Within hybrid DFT (HSE06), ZrSiC$_{2}$ [P3m1] (-2.4% (0001) biaxial strain) is found to have a computed band-gap energy of 1.00 eV.
VP [I41md] was studied in DFT (r2SCAN), where its computed band-gap energy equals 0.00 eV.
Mg$_{4}$YBa$_{3}$ [P4/mmm] was studied in DFT (r2SCAN), where its computed band-gap energy equals 0.00 eV.
Within r2SCAN+rVV10, HgPrCsSe$_{3}$ [Cmcm] (remark: 4f levels left out) is found to have a computed band-gap energy of 1.72 eV.
ordered In$_{0.75}$Ga$_{0.25}$Se$_{0.75}$S$_{0.25}$ [Cm] (+1.5% [001] uniaxial strain, lateral dimensions fixed) was studied in r2SCAN+D3(BJ), where its computed band-gap energy equals 0.90 eV.
Within DFT (r2SCAN), Sn$_{5}$ZnCu$_{2}$Ca$_{4}$ [Pm] is found to have a computed band-gap energy of 0.00 eV.
Within hybrid DFT (HSE06), Hg5Se [C2/m] is found to have a computed band-gap energy of 0.00 eV.
Within hybrid DFT (HSE06), Ag$_{2}$V [P6/mmm] (remark: not the ground state; doubtful) is found to have a computed band-gap energy of 0.00 eV.